VHfSe4 [Pc] by PBE (remark: another spin order may be lower) => net magnetic moment 1.0 μB/formula unit
pyrite-type MgTe2 [Pa-3] by HSE06 => total spin moment 0.00 μB/formula unit